* Be2PoTe in Pna21: r2SCAN, harmonic, at constant volume harmonic heat capacity CV at 298 K (r2SCAN) 84.0 J/(mol K)